Simulation summary

Na2CrNpO6 (sodium chromium neptunium oxide) in #14
functional: r2SCAN meta-GGA
average volume per atom: 11.7 Å³/atom

SrCe2Se4 (strontium cerium selenide) in #122
functional: r2SCAN meta-GGA
average volume per atom: 27.0 Å³/atom

CsBe4As3 (cesium beryllium arsenide) in #123
functional: PET-OMAD-S (machine-learned potential)
average volume per atom: 18.1 Å³/atom

Mg4V2O9 in P-3c1
functional: r2SCAN meta-GGA
average volume per atom: 9.9 Å³/atom